DFT results

| Compound | Space group | Functional | Result |
|---|---|---|---|
| SrZn3Ga | I4mm | DFT-r2SCAN | unit cell volume (10 atoms) 200.5 Å³ |
| CoNb | P4/mmm | DFT-PBEsol | unit cell volume 27.18 Å³; number of atoms in the cell 2 |
| W3GeSi5 | Fmm2, orthorhombic | MACE-MPA-0 (machine-learned potential) | unit cell volume (36 atoms) 495.8 Å³ |
| InAsTe3 | P2_1/c, monoclinic | DFT-r2SCAN | unit cell volume (20 atoms) 703.0 Å³ |
| SnGeO4 | P2/c, monoclinic | r2SCAN+rVV10 | unit cell volume 124.3 Å³; number of formula units Z 2 |
| Au2AlGaSSe3 | P1, triclinic | PET-MAD-S 1.6 (machine-learned potential) | unit cell volume 191.4 Å³; number of formula units Z 1 |
| β-trisilicon tetranitride | - | DFT (LDA) | unit cell volume (14 atoms) 144.6 Å³ |
| Na4Cu3FeO8 | R-3m, rhombohedral | r2SCAN+U | unit cell volume (hexagonal axes, 48 atoms) 489.1 Å³; volume per atom 10.19 Å³ |